{"compound": "Mg4MnO5", "space_group": "C2/m", "system": "(201) surface, ending in half a plane of Mn over O", "method": "r2SCAN+U", "surface energy [J/m²]": 1.43}
{"compound": "YFe3", "space_group": "R-3m", "system": "(0001) surface", "method": "r2SCAN meta-GGA", "surface energy [J/m²]": 1.62}
{"compound": "hexagonal Fe3As(0001) slab", "space_group": "P6_3/mmc, #194", "system": "10.5 Å film", "method": "DFT-LDA", "remark": "doubtful: it includes the strain energy of another functional's geometry", "surface energy [J/m²]": 1.73}
{"compound": "tetragonal AgIn3P2Se2(114) slab", "space_group": "P-4m2, #115", "system": "terminated by AgIn3P2Se2 over AgIn3P2Se2", "method": "r2SCAN+rVV10", "surface energy [J/m²]": 0.64}
{"compound": "tetragonal AgCuZnSiTe4(102) slab", "space_group": "I-4, #82", "method": "r2SCAN meta-GGA", "surface energy [J/m²]": 0.33}
{"compound": "orthorhombic K3Sr2Ca2Bi3F20(115) slab", "space_group": "Amm2, #38", "method": "r2SCAN meta-GGA", "surface energy [J/m²]": 0.34}
{"compound": "tetragonal FeNi3(001) slab", "space_group": "I4/mmm, #139", "method": "r2SCAN meta-GGA", "surface energy [J/m²]": 2.52}
{"compound": "tetragonal LuCuAs2(100) slab", "space_group": "P4/nmm, #129", "system": "9.5 Å film", "method": "MACE-MPA-0 (machine-learned potential)", "surface energy [J/m²]": 0.99}